SG4 gives Li2BeSnSe4 (I-4) a unit-cell volume of 360.9 Å³ and a number of atoms in the cell of 16.
MEAM (force field) gives V7Co (I4/mmm) a unit-cell volume of 212.1 Å³, a number of formula units Z of 2 and a volume per atom of 13.26 Å³.
hybrid DFT (HSE06) gives hexagonal Ti4InN2S (P-6m2) a unit-cell volume (8 atoms) of 104.4 Å³ and a volume per atom of 13.05 Å³.
optB86b-vdW predicts that trigonal cesium bismuth bromide has a unit-cell volume (14 atoms) of 532.1 Å³ and a volume per atom of 38.01 Å³.
rev-vdW-DF2 predicts that cubic Co3Al (Fm-3m) has a unit-cell volume (16 atoms) of 178.2 Å³.
SevenNet-l3i5 (machine-learned potential) gives rhombohedral CdSc2O (R-3m) (remark: doubtful: it relaxed to a cell whose proportions differ from the given one's by over 8%) a unit-cell volume (hexagonal axes, 12 atoms) of 200.5 Å³.
DFT (r2SCAN) predicts that tetragonal Rh3NiGa2 (P4/mmm) has a unit-cell volume (6 atoms) of 79.00 Å³.
PET-OMat-S (machine-learned potential) predicts that cubic NiZnTe (F-43m) has a unit-cell volume (Z = 4) of 217.1 Å³.
r2SCAN+rVV10 predicts that orthorhombic Sr3GeS4 (Pmn2_1) has a unit-cell volume of 421.4 Å³ and a number of atoms in the cell of 16.
hybrid DFT (HSE06) predicts that monoclinic Ti2W3Ni (C2) has a unit-cell volume of 184.3 Å³ and a number of formula units Z of 2.
DFT (r2SCAN) predicts that monoclinic Sc6Sb4SeS (C2) has a unit-cell volume of 561.7 Å³ and a number of formula units Z of 2.
DFT (r2SCAN) gives tetragonal Mg3Ir2Ag (P4/mmm) a unit-cell volume of 94.13 Å³ and a number of formula units Z of 1.
DFT (PBEsol) predicts that tetragonal NiZn has a unit-cell volume (Z = 1) of 23.03 Å³ and a volume per atom of 11.52 Å³.
HSE12s gives triclinic Al6N2P2SbAs (P1) a unit-cell volume (Z = 1) of 212.6 Å³.
DFT (r2SCAN) gives NaLiAu2Ge2 (Imm2) a unit-cell volume (12 atoms) of 227.8 Å³.
DFT (r2SCAN) predicts that rhombohedral KNi4P2 (R-3m) has a unit-cell volume (hexagonal axes, 21 atoms) of 319.6 Å³.
AM05 gives trigonal HfWGaC (P-3m1) a unit-cell volume (Z = 2) of 114.7 Å³.
EAM (force field) predicts that CoCu5Ni2 (I4/mmm) has a unit-cell volume of 183.8 Å³, a number of formula units Z of 2 and a volume per atom of 11.49 Å³.
optPBE-vdW gives orthorhombic ordered In0.75Al0.25 (Cmmm) a unit-cell volume (8 atoms) of 206.3 Å³ and a volume per atom of 25.79 Å³.
PET-OMat-S (machine-learned potential) predicts that tetragonal LuScSi (I4/mmm) has a unit-cell volume (Z = 4) of 261.3 Å³.
DFT-LDA gives tetragonal KCo2P2 (I4/mmm) a unit-cell volume (Z = 2) of 164.3 Å³.
DFT (r2SCAN) gives tetragonal Ta4PtZn2 (I4/mmm) a unit-cell volume of 231.0 Å³, a number of atoms in the cell of 14 and a volume per atom of 16.50 Å³.
DFT (r2SCAN) gives rhombohedral Al2SnAs2Se (R3m) a unit-cell volume (hexagonal axes) of 443.5 Å³ and a number of atoms in the cell of 18.
DFT (PBEsol) gives tetragonal Cs5AuO2Se (P4/mmm) a unit-cell volume of 324.5 Å³ and a number of formula units Z of 1.
MACE-MPA-0 (machine-learned potential) predicts that monoclinic ordered RbKSe0.25S0.75 (Pm) has a unit-cell volume (12 atoms) of 409.2 Å³.
HSEsol predicts that CsScCl3 (P63/mmc) has a unit-cell volume (Z = 2) of 281.1 Å³.
revPBE gives cubic hafnium(IV) nitride (Fd-3m) a unit-cell volume of 757.6 Å³, a number of formula units Z of 8 and a volume per atom of 13.53 Å³.
DFT (r2SCAN) gives CsTi3Bi3 (Immm) a unit-cell volume (Z = 4) of 1023 Å³.
DFT (PBEsol) predicts that rhombohedral Ga4AsBi3 (R3m) has a unit-cell volume (hexagonal axes, 24 atoms) of 704.9 Å³ and a volume per atom of 29.37 Å³.
revPBE predicts that rhombohedral barium titanate has a unit-cell volume (hexagonal axes, Z = 3) of 207.8 Å³ and a volume per atom of 13.85 Å³.
HSEsol predicts that orthorhombic Cs2CuNbSe4 (Fddd) has a unit-cell volume of 2116 Å³ and a number of atoms in the cell of 64.
MACE-MPA-0 (machine-learned potential) predicts that wolframite-type scandium tantalate has a unit-cell volume of 143.7 Å³ and a number of atoms in the cell of 12.